Task: estimate the DFT-PBEsol result for MoTaCS in P3m1.
Answer: unit cell volume 50.30 Å³ and number of atoms in the cell 4

Task: estimate the r2SCAN+rVV10+SOC result for Bi2GaScS6 in Pm.
Answer: unit cell volume (10 atoms) 246.1 Å³